Simulation summary

We ran r2SCAN on orthorhombic ScRhAgAu (space group Pmmm, No. 47) and found that its average Bader charge of Sc is 1.65 e, its average Bader charge of Rh is -0.65 e, its average Bader charge of Ag is -0.19 e and its average Bader charge of Au is -0.81 e.
When tetragonal ordered KIn0.5Ga0.5O2 (space group I-4, No. 82) is calculated with r2SCAN, the average Bader charge of K is 0.84 e, the average Bader charge of In is 1.81 e, the average Bader charge of Ga is 1.89 e and the average Bader charge of O is -1.35 e.
We ran r2SCAN on orthorhombic Ba2Pd5Ga3 (space group Ibam, No. 72) and found that its average Bader charge of Ba is 1.29 e, its average Bader charge of Pd is -0.69 e and its average Bader charge of Ga is 0.29 e.
We ran r2SCAN on tetragonal MgZrRh4Zn2 (space group P4/mmm, No. 123) and found that its average Bader charge of Mg is 1.59 e, its average Bader charge of Zr is 1.71 e, its average Bader charge of Rh is -0.97 e and its average Bader charge of Zn is 0.29 e.
We ran r2SCAN+rVV10 on monoclinic Ba3Cd2As4 (space group C2/m, No. 12) and found that its average Bader charge of Ba is 1.32 e, its average Bader charge of Cd is 0.34 e and its average Bader charge of As is -1.16 e.
When tetragonal Ta5Ga2Sn (space group I4/mcm, No. 140) is calculated with r2SCAN, the average Bader charge of Ta is 0.63 e, the average Bader charge of Ga is -1.01 e and the average Bader charge of Sn is -1.12 e.
We ran r2SCAN on hexagonal Ho3CuSiS7 (space group P63, No. 173) and found that its average Bader charge of Ho is 1.98 e, its average Bader charge of Cu is 0.38 e, its average Bader charge of Si is 2.71 e and its average Bader charge of S is -1.29 e.
When tetragonal Fe3RhIr12 (space group P4/mmm, No. 123) is calculated with r2SCAN, the average Bader charge of Fe is 0.91 e, the average Bader charge of Rh is 0.19 e and the average Bader charge of Ir is -0.24 e.
When triclinic C6H18CoHgN4S5Sb2 (space group P-1, No. 2) is calculated with r2SCAN+rVV10, the average Bader charge of N is -1.14 e, the average Bader charge of H is 0.16 e, the average Bader charge of Hg is 0.54 e, the average Bader charge of Co is 1.16 e, the average Bader charge of Sb is 1.18 e and the average Bader charge of C is 0.32 e.
We ran r2SCAN+rVV10 on Al3AsTe3 (space group Cm) and found that its average Bader charge of Al is 2.00 e, its average Bader charge of As is -2.02 e and its average Bader charge of Te is -1.32 e.
We ran r2SCAN on Sr2Pd4Sb3As (space group P-4m2) and found that its average Bader charge of Sr is 1.44 e, its average Bader charge of Pd is -0.60 e, its average Bader charge of Sb is -0.05 e and its average Bader charge of As is -0.34 e.
We ran r2SCAN+rVV10 on 3R-MoS2 and found that its average Bader charge of Mo is 1.31 e and its average Bader charge of S is -0.66 e.
When double perovskite Ba2YOsO6 is calculated with r2SCAN, the average Bader charge of Ba is 1.58 e, the average Bader charge of Y is 2.19 e, the average Bader charge of Os is 2.35 e and the average Bader charge of O is -1.28 e.
We ran r2SCAN on Ca6Au2S (space group P21/c) and found that its average Bader charge of Ca is 1.23 e, its average Bader charge of Au is -2.86 e and its average Bader charge of S is -1.66 e.
When tetragonal Fr3Ca2H7 (space group I4/mmm, No. 139) is calculated with r2SCAN, the average Bader charge of Fr is 0.76 e, the average Bader charge of Ca is 1.51 e and the average Bader charge of H is -0.76 e.
We ran r2SCAN+U on rhombohedral ordered Na0.5Li0.5NiF3 (space group R3, No. 146) and found that its average Bader charge of Na is 0.90 e, its average Bader charge of Li is 0.92 e, its average Bader charge of Ni is 1.49 e and its average Bader charge of F is -0.80 e.